Calculated properties

Within DFT-r2SCAN, Y4Ni3Sn (No. 25) is found to have an incompressibility of 74 GPa.
Within DFT-HSE06, Bi4FeAl7O18 (No. 3) is found to have a computed band gap E_g of 4.01 eV.
GaSeF (No. 58) was studied in DFT-r2SCAN, where its r²SCAN bandgap excluding SOC equals 3.10 eV.
Ga4Al2AsSb5 (No. 5) was studied in MACE-MPA-0 (machine-learned potential) (remark: without LO-TO splitting), where its ω_max(Γ) equals 302 cm⁻¹.
CdHfO3 (R3c) (R3 order with 100% unlike pairs) was studied in RPA@r²SCAN, where its configurational energy (R-3 ordering taken as zero) equals -13.04 meV atom⁻¹.
Sc2RhSn6 (No. 65) was studied in DFT-r2SCAN, where its minimum rhodium–tin bond distance d_min equals 2.72 Å, its shortest Sn–Sn distance equals 2.94 Å and its minimum scandium–tin bond distance d_min equals 3.09 Å.
Within r²SCAN+rVV10, B2 iron monosilicide (110) (17.4 Å thick film) is found to have an electronic density of states near the Fermi level (within about 0.2 eV) of 0.238 states/eV per atom.
Within r²SCAN+rVV10, KNdGeS4 (No. 4) is found to have a highest lattice vibrational frequency of 444 cm⁻¹, a highest zone-center longitudinal optical phonon frequency of 444 cm⁻¹, an average phonon wavenumber of 193 cm⁻¹, a T_D derived from the average phonon frequency of 370 K, a maximum phonon gap of 85 cm⁻¹ and an E_ZPE of 35.9 meV atom⁻¹.
Within DFT-r2SCAN, CuMgAs2O7 (P21/c) is found to have a highest lattice vibrational frequency of 974 cm⁻¹, a highest zone-center longitudinal optical phonon frequency of 974 cm⁻¹, an average phonon wavenumber of 405 cm⁻¹, a T_D derived from the average phonon frequency of 777 K, a maximum phonon gap of 208 cm⁻¹ and an E_ZPE of 75.3 meV atom⁻¹.
Co3Ni7 (No. 38) was studied in r²SCAN + spin-orbit coupling, where its spin magnetisation equals 1.18 T.
Within DFT-r2SCAN, Hf3Pd4As4 (No. 6) is found to have an incompressibility of 137 GPa.
Sr3Au4Sn2 (No. 12) was studied in DFT-r2SCAN, where its CIELAB lightness L* equals 77, its CIE 1976 a* coordinate equals -1, its CIELAB b* (+ yellow, − blue) equals 0.00 and its CIELAB chroma equals 1.
Within PBEsol+U, YI3 (P63/m) (on the lattice of NpI3) is found to have a lowest zone-centre optic mode frequency (negative when imaginary) of 50.65 cm⁻¹.
SrCaNi3 (No. 156) was studied in r²SCAN+rVV10, where its ⟨q_Bader⟩(Sr) equals 1.00 e, its ⟨q_Bader⟩(Ca) equals 0.75 e and its ⟨q_Bader⟩(Ni) equals -0.58 e.
ZrRu2Sn (No. 225) was studied in optPBE-vdW (remark: without LO-TO splitting), where its ω_max(Γ) equals 201 cm⁻¹.
Ga6Te5Se (0001) (No. 189) was studied in r²SCAN+rVV10, where its surface energy σ equals 0.12 J/m².